First-principles data

1. Ir4Pd2In5Ga (I4/mmm): r2SCAN unit-cell volume 396.0 Å³, number of atoms in the cell 24, volume per atom 16.50 Å³
2. Ge₂Pd₈Sn (C2/m): r2SCAN volume of the unit cell (22 atoms) 343.4 Å³
3. InLuS₃ (Cmc2₁): rev-vdW-DF2 cell volume 497.8 Å³, number of atoms in the cell 20, volume per atom 24.89 Å³
4. Bi₂CdSi (I-42d): SevenNet-0 (machine-learned potential) conventional cell volume 558.2 Å³, number of formula units Z 4
5. Si₂Sn (Imma): PBE unit cell volume 297.4 Å³, number of atoms in the cell 12
6. PSSeZr₂ (P2/m): r²SCAN+D3(BJ) unit cell volume (Z = 2) 215.8 Å³
7. AgAl₂Ni (R3m): EAM (force field) (remark: doubtful: it relaxed to a cell whose proportions differ from the given one's by over 8%) unit cell volume (hexagonal axes, 12 atoms) 186.1 Å³, volume per atom 15.51 Å³
8. Mg2Ga2S2Se3 (P-3m1): HSE06+D3 unit cell volume 198.6 Å³, number of atoms in the cell 9, volume per atom 22.07 Å³
9. InLuSn₂ (P4/mmm): r²SCAN+rVV10 volume of the conventional unit cell (Z = 1) 97.28 Å³
10. rock-salt scandium antimonide: SCAN unit cell volume 201.4 Å³, number of atoms in the cell 8
11. Ag₂CdSc₃ (P4/mmm): PBEsol unit cell volume (6 atoms) 119.7 Å³
12. As₂BeK₂Mg (Ibam): r2SCAN volume of the unit cell (Z = 4) 574.6 Å³
13. Co₃Se₈ (R-3): r2SCAN unit cell volume (hexagonal axes) 598.6 Å³, number of formula units Z 3
14. AlInGa2Sb3As (Cm): PBEsol volume of the unit cell 455.5 Å³, number of atoms in the cell 16
15. PtS₂SnTe₂ (Cm): PET-MAD-S 1.6 (machine-learned potential) cell volume V 644.9 Å³, number of atoms in the cell 24, volume per atom 26.87 Å³
16. Al₂BaO₆Pb (R32): PBE unit-cell volume (hexagonal axes, Z = 3) 350.9 Å³, volume per atom 11.70 Å³